First-principles data

| compound | space group | method | E$_{form}$ [eV/atom] |
|---|---|---|---|
| Cu3 Ga4 | C2/m, monoclinic | r²SCAN | -0.06 |
| Al3GaP2Bi2 | C2 | PET-MAD-S 1.6 (machine-learned potential) | -0.27 |
| Cu1 Mg3 Sn2 Y3 | P-62m, hexagonal | r²SCAN | -0.57 |
| Ce1 Cs2 La1 Se4 | P-3m1, trigonal | r²SCAN+rVV10 | -2.06 |